Simulation summary

rhombohedral barium hexafluoroiridate(IV) in R3̄m, No. 166 was studied in SevenNet-l3i5 (machine-learned potential), where its lowest Γ-point phonon frequency excluding acoustic modes (imaginary reported as negative) equals 11.98 cm-1. Within r2SCAN meta-GGA, OsIrAlSi3 in Aea2 (temperature: 300, carriers: holes, doping: 19) is found to have a p-type power factor anisotropy at 300 K (AMSET, best-axis peak over worst-axis value at the same doping) of 1.8, a peak p-type ZT at 300 K with an assumed lattice thermal conductivity of 0.45, a deformation potential constant for holes of 2.4 eV, an optical dielectric constant (AMSET input) of 16.8 and a low-frequency dielectric constant used as input to AMSET of 30.6. cubic K₃CrF₆ in Fm3̄m, No. 225 was studied in r²SCAN+U, where its effective density of states for holes at T = 300 K equals 3.5e+21 per cm³, its E(VB) − E(VB−1) in the spin channel of the valence-band maximum equals 0.00 eV and its separation of the valence-band edges of the two spin channels equals 2.43 eV. Within r2SCAN meta-GGA, trigonal Np₂H₂SeS in P3̄m1, No. 164 is found to have an E(VB) − E(VB−1) in the spin channel of the valence-band maximum of 0.00 eV. ScTi2Pd3 in Cmmm was studied in r2SCAN meta-GGA, where its scandium 3d density of states at the Fermi energy per eV per scandium atom equals 0.80, its titanium 3d density of states at the Fermi energy per eV per titanium atom equals 1.21 and its palladium 4d density of states at the Fermi energy per eV per palladium atom equals 0.24. Within r²SCAN+rVV10, SrHCl(001) covered by Al(100) is found to have a shortest film–substrate distance of 3.29 Å and an interfacial dipole shift of 0.0358 eV. Within r²SCAN+rVV10, cubic AgCr₂Te₄ in Fd3̄m, No. 227 is found to have an unsigned on-site spin magnetic moment (Cr, w/ SOC) of 3.12 Bohr magnetons, an unsigned on-site spin magnetic moment (Te, w/ SOC) of 0.16 Bohr magnetons and a net spin moment with SOC of 5.68 μB per formula unit. Within r2SCAN meta-GGA, YMn4Si2 in P42/mnm is found to have a largest spin magnetic moment in an atom-centered sphere of 3.43 Bohr magnetons, an average spin splitting in the highest 1 eV of occupied states of 0.063 eV, an average spin splitting in the lowest 1 eV of unoccupied states of 0.073 eV, a maximal spin polarization P of the charge current of 46 % and a stabilization energy of the best altermagnetic state over the best competing magnetic state of 22 meV per magnetic atom. A neutral Cu vacancy (site 3 of 3) in PtCu5Zn6 in Immm (36-atom cell, from the pure elements) was studied in PET-OMAD-S (machine-learned potential), where its defect formation enthalpy ΔHf equals 0.72 eV. Within r²SCAN+rVV10, monoclinic C₈H₈S₄ in P2₁/c, No. 14 is found to have an atomic volume of 11.7 Å^3/atom. monoclinic Zn₄SiS₆ in Cc, No. 9 was studied in r²SCAN shifted to the HSE06 gap, where its n(0) equals 2.35, its high-frequency dielectric constant equals 5.50, its n at 589 nm equals 2.44, its Δn(λ → ∞) equals 0.014, its birefringence Δn at 589 nm equals 0.016 and its Abbe value equals 18. orthorhombic MnPt₃O₆ in Cmmm, No. 65 was studied in r²SCAN+U and PBEsol+U, where its ν of the strongest IR band equals 621 cm-1, its absolute infrared intensity of the most intense band equals 1590 km/mol, its sum of infrared (IR) band intensities equals 4068 km/mol and its highest polar LO phonon frequency equals 714 cm-1. tetragonal ZrIrPtIn in I4̄m2, No. 119 was studied in r2SCAN meta-GGA, where its plasma frequency ωp equals 2.08 eV, its rms electron group velocity at EF equals 5.21 ×10⁵ m/s, its interconnect figure of merit ρλ equals 62.1 ×10⁻¹⁶ Ω m², its lowest free-carrier plasma energy equals 1.78 eV, its highest plasma frequency ωp in any direction equals 2.57 eV and its product of bulk resistivity and mean free path (ρ0λ) along the optimal axis equals 43.2 ×10⁻¹⁶ Ω m². A neutral W antisite on the Pd site (site 1 of 5) in tetragonal WPd₁₂Sn₃ in P4/mmm, No. 123 (32-atom cell) was studied in DFT (PBEsol), where its density of states within about 0.4 eV of the Fermi energy equals 0.527 states/eV per atom. amorphous In61Mg20Zn19 oxide was studied in r²SCAN+rVV10 (remark: a learned potential made the glass), where its ρ equals 6.03 g/cc. Within r2SCAN meta-GGA, rhombohedral Mg₂Zn₁₇ in R3̄m, No. 166 is found to have a magnetization M of 0.00 Bohr magnetons per atom. monoclinic C₂H₁₃B₁₁KNO in C2/m, No. 12 was studied in r²SCAN+rVV10, where its b-axis electron effective mass equals 3.7 m₀, its electron effective mass me* at 8° from a equals 4.5 m₀ and its electron effective mass at 8° from c* equals 16 m₀. monoclinic RbMgInAs₂ in C2/m, No. 12 was studied in r²SCAN+rVV10, where its principal EFG component Vzz at the Rb site equals -3.91 ×10²¹ V/m², its η of the EFG at Rb equals 0.77, its Rb quadrupolar coupling magnitude equals 12.6 MHz, its highest NQR transition frequency for Rb equals 6.90 MHz, its principal EFG component Vzz at the Mg site equals 0.87 ×10²¹ V/m² and its η of the EFG at Mg equals 0.49. RuCd2 in P4/mmm was studied in HSE06 hybrid DFT, where its lowest Γ-point phonon frequency excluding acoustic modes (imaginary reported as negative) equals 72.34 cm-1. Within r2SCAN meta-GGA, ferroelectric CDA is found to have a mean phonon frequency ⟨ω⟩ for Cs atoms of 59 cm-1, a mean phonon frequency ⟨ω⟩ for H atoms of 1548 cm-1, a mean phonon frequency ⟨ω⟩ for As atoms of 306 cm-1 and a mean phonon frequency ⟨ω⟩ for O atoms of 436 cm-1. triclinic C₆H₆N₄O₂ in P1̄, No. 2 (at 6 GPa) was studied in DFT-LDA (remark: doubtful), where its hole effective mass (harmonic mean over directions) equals 4.673 m₀. Within r²SCAN with HSE06 band edges, an O vacancy defect in M-niobia (site 16l at 0.07 0.21 0, in the growth that favours it most) (remark: further charges may be stable; By its imaginary polar vibration the perfect crystal would distort at 0 K, and these numbers are for the undistorted form) is found to have a defect formation energy ΔHD,q (q = +2, EF = EV) of -4.04 eV and a defect formation energy ΔHD,q (q = 0, EF = EV) of 1.64 eV. rhombohedral Na₃Ag₅Br₈ in R3̄m, No. 166 was studied in r²SCAN+rVV10, where its principal EFG component Vzz at the Na site equals -0.039 ×10²¹ V/m², its η of the EFG at Na equals 0.71, its Na quadrupolar coupling magnitude equals 0.099 MHz and its highest NQR transition frequency for Na equals 0.053 MHz. rhombohedral BaCdIn₂Cl₆ in R3̄, No. 148 was studied in HSE06 hybrid DFT, where its computed VBM–CBM gap equals 3.88 eV.